SnGeS2 (P21/c), 2 + 2 superlattice by revM06 -> calculated band-gap energy 3.0 eV
La3Al4Ge2 (C2/m) by r2SCAN meta-GGA -> calculated band-gap energy 0.0 eV
ScMo5 (C2/m), -0.75% biaxial strain in the (001) plane by HSEsol -> calculated band-gap energy 0.0 eV
HgGaAlS4 (I-4) by HSE06 hybrid DFT -> calculated band-gap energy 2.9 eV
Mn2Ni8Ga3Al2Si (R3m) by r2SCAN meta-GGA -> calculated band-gap energy 0.0 eV
CaF2 (Fm-3m) by HSE06 hybrid DFT -> calculated band-gap energy 9.5 eV [measured: band gap = 12.2 eV (fluorite, low temperature)]
Cu(PF6)F (Imma) by HSE06 hybrid DFT -> calculated band-gap energy 5.1 eV
3R-MoS2 (R3m), +4.5% shear strain between [1-100] and [0001] by DFT-LDA -> calculated band-gap energy 0.9 eV
Lu3TaO7 (C2221) by PBE0 -> calculated band-gap energy 5.9 eV
KAg2SbS3 (P-1) by HSE06 hybrid DFT -> calculated band-gap energy 2.7 eV
CsCuUTe3 (Cmcm) by HSE06 hybrid DFT -> calculated band-gap energy 1.6 eV
Sr2CaO3 (Fddd) by HSE06 hybrid DFT -> calculated band-gap energy 4.9 eV
Al5P4As (I-4m2) by DD-RSH-CAM -> calculated band-gap energy 2.4 eV
Sr2Hg2InGa5 (C2) by r2SCAN meta-GGA -> calculated band-gap energy 0.0 eV
BaMgAu2Zn2 (C2/m) by optPBE-vdW -> calculated band-gap energy 0.0 eV
ScPd3Al2 (P4/mmm) by r2SCAN meta-GGA -> calculated band-gap energy 0.0 eV